DFT results

Ca8Te3SeF8 in C2/m / DFT-r2SCAN / volume of the unit cell 764.6 Å³ / number of formula units Z 2
Zr3TaC4 in Pm-3m / DFT-PBEsol / volume of the unit cell (Z = 1) 97.73 Å³
Zn3CaMgSe5 in Imm2 / DFT-PBEsol / volume of the unit cell 503.0 Å³ / number of formula units Z 2
chalcopyrite CuBSe2 / DFT (LDA) / volume of the unit cell 267.0 Å³ / number of formula units Z 4
ScRb2CsF6 in Fm-3m / SevenNet-0 (machine-learned potential) / volume of the unit cell 907.7 Å³ / number of formula units Z 4
ordered Ba1.5Sr0.5SnO4 in Amm2 / DFT-HSE06 / volume of the unit cell (28 atoms) 447.3 Å³ / volume per atom 15.98 Å³
V2Se5 in Pmmn / r2SCAN+D3(BJ) / volume of the unit cell 396.1 Å³ / number of atoms in the cell 14
TiGeSi2N4O2 in P1 / DFT-PBE / volume of the unit cell (10 atoms) 135.5 Å³